DFT results

compound & space group & case & theory & remark & result \\
\hline
Zn₃Cd₂MgSe₆ & No. 156 & - & DFT (r2SCAN) & - & hole eff. mass (directional harmonic avg.) 0.419 m0 \\
CdBeGe₂P₄ & No. 82 & - & GLLB-SC & - & hole eff. mass (directional harmonic avg.) 0.258 m0 \\
Cs2LiIrBr6 & P-3m1 & - & hybrid DFT (HSE06) & doubtful & hole eff. mass (directional harmonic avg.) 2.190 m0 \\
ordered In₀.₅Ga₀.₅P & No. 156 & - & GLLB-SC & - & hole eff. mass (directional harmonic avg.) 0.254 m0 \\
BiMgKI₆ & No. 149 & under 3 GPa pressure & BLYP & doubtful & hole eff. mass (directional harmonic avg.) 1.176 m0 \\
ordered Ba₀.₅Sr₀.₅Tl₂S₂ & No. 10 & - & r2SCAN+rVV10 & - & hole eff. mass (directional harmonic avg.) 0.368 m0; isotropic shear modulus μ (Hill approximation) 16.42 GPa; VRH-averaged elastic modulus E 41.52 GPa; energy of mixing ΔE_mix (reference states: BaTl₂S₂ and SrTl₂S₂, both in space group R3̄m) 4.318 meV/atom; polycrystalline Poisson's ratio ν (Hill average) 0.265; longitudinal wave velocity of the polycrystalline aggregate 2.809 km/s \\
Sr6GeO8 & Fm-3m & - & vdW-DF & - & hole eff. mass (directional harmonic avg.) 1.317 m0 \\
PdTlRbF₃Br & No. 6 & - & GAM & doubtful & hole eff. mass (directional harmonic avg.) 2.530 m0 \\
SrGaAlSe4 & P4/nbm & - & PBEsol+D3 & - & hole eff. mass (directional harmonic avg.) 0.648 m0 \\
HgLi₂I₄ & No. 111 & - & DFT (r2SCAN) & - & hole eff. mass (directional harmonic avg.) 0.662 m0 \\
AgCuFr₂O₄ & No. 38 & - & mTASK & doubtful & hole eff. mass (directional harmonic avg.) 2.318 m0 \\
PtSeO₃ & No. 11 & - & mBJ & - & hole eff. mass (directional harmonic avg.) 2.534 m0 \\
ordered Sr₃As₁.₅P₀.₅ & No. 8 & - & hybrid DFT (HSE06) & doubtful: it relaxed to a cell whose proportions differ from the given one's by over 8% & hole eff. mass (directional harmonic avg.) 0.513 m0; isotropic shear modulus μ (Hill approximation) 13.28 GPa; VRH-averaged elastic modulus E 34.53 GPa; frequency of the highest optical mode at Γ in the computed cell 230.6 cm-1; polycrystalline Poisson's ratio ν (Hill average) 0.300; longitudinal wave velocity of the polycrystalline aggregate 3.449 km/s \\
Rb3K2CuAs2 & R-3m & - & DFT (r2SCAN) & doubtful & hole eff. mass (directional harmonic avg.) 1.408 m0 \\
SnSiSe₃ & No. 14 & - & mTASK & - & hole eff. mass (directional harmonic avg.) 0.826 m0 \\
SnKSe₂S & No. 2 & - & DFT (PBEsol) & - & hole eff. mass (directional harmonic avg.) 1.348 m0; isotropic shear modulus μ (Hill approximation) 7.59 GPa; VRH-averaged elastic modulus E 19.99 GPa; frequency of the highest optical mode at Γ in the computed cell 436.0 cm-1; polycrystalline Poisson's ratio ν (Hill average) 0.317; longitudinal wave velocity of the polycrystalline aggregate 2.699 km/s \\
BiSnO₂Cl & No. 107 & - & LDA (VWN) & doubtful & hole eff. mass (directional harmonic avg.) 2.694 m0 \\
InNaRb₂I₄ & No. 10 & - & r2SCAN+D3(BJ)-ATM & doubtful & hole eff. mass (directional harmonic avg.) 1.126 m0 \\
Cs2MgIBr3 & Immm & - & DFT (r2SCAN) & - & hole eff. mass (directional harmonic avg.) 1.092 m0; frequency of the highest optical mode at Γ in the computed cell 209.3 cm-1; energy of mixing ΔE_mix (reference states: Cs₂MgBr₄ and Cs₂MgI₄, both in space group I4/mmm) 30.41 meV/atom \\
AuCs₅O₂S & No. 123 & - & DFT (r2SCAN) & doubtful & hole eff. mass (directional harmonic avg.) 1.850 m0 \\
ordered Cd₀.₅Hg₀.₂₅Zn₀.₂₅Te & No. 8 & [001]–[010] shear strain: +1.5% & DFT (PBEsol) & doubtful: the gap is so narrow that the bands may be inverted & hole eff. mass (directional harmonic avg.) 0.078 m0 \\
AuHgRbS₂ & No. 67 & - & r2SCAN+SOC & - & hole eff. mass (directional harmonic avg.) 0.762 m0 \\
Be8CoIrAl2 & P-4m2 & -1% uniaxial strain along [100] & DFT (r2SCAN) & - & hole eff. mass (directional harmonic avg.) 0.293 m0; energy relative to the unstrained structure 1.185 meV/atom; σ (uniaxial, tension positive) -4.133 GPa \\
Al₆Ag₂AsP₃Te₄ & No. 42 & - & HISS & - & hole eff. mass (directional harmonic avg.) 0.611 m0 \\
tin(II) oxide & No. 31 & [001]–[010] shear strain: +3.6% & r2SCAN+D3(BJ) & - & hole eff. mass (directional harmonic avg.) 0.720 m0; energy relative to the unstrained structure 1.342 meV/atom; shear stress τ 0.608 GPa \\
Sr2ScSbO6 & Fm-3m & - & DFT (PBEsol) & doubtful & hole eff. mass (directional harmonic avg.) 1.124 m0 \\
Al4GeSb2Se & I-42m & on the lattice of Ga4GeSb2Se & DFT (PBEsol) & - & hole eff. mass (directional harmonic avg.) 0.200 m0; isotropic shear modulus μ (Hill approximation) 29.61 GPa; VRH-averaged elastic modulus E 75.99 GPa; C11 84.93 GPa; C12 45.83 GPa \\
HfLaNO₂ & No. 51 & under 7.5 GPa pressure & DFT (r2SCAN) & - & hole eff. mass (directional harmonic avg.) 0.625 m0 \\
ZrYSbO₆ & No. 163 & - & DFT (r2SCAN) & doubtful & hole eff. mass (directional harmonic avg.) 1.943 m0 \\
wolframite indium orthotantalate & - & -3% axial strain along [100] at fixed cross-section & vdW-DF2 & doubtful & hole eff. mass (directional harmonic avg.) 2.109 m0 \\
Zn₂SrRb₂Se₃S & No. 8 & - & HLE16 & doubtful & hole eff. mass (directional harmonic avg.) 1.204 m0 \\